Computed values

rhombohedral SnGe₄Se₄Te in R3m, (112̄0) slab, 4.0 Å thin film | HISS | computed smallest direct gap 1.657 eV
CsRbTeF6 in P3, -0.5% biaxial strain in the (0001) plane | PBEsol+D3(BJ) | computed smallest direct gap 4.682 eV
monoclinic TeAsI in P2₁/m, (100) in-plane biaxial strain of -1.2% | PBEsol+D3(BJ) | computed smallest direct gap 0.920 eV
orthorhombic BaSnSSe in Pmm2, keeping the SrSnSSe lattice | DFT-HSE06 | computed smallest direct gap 0.442 eV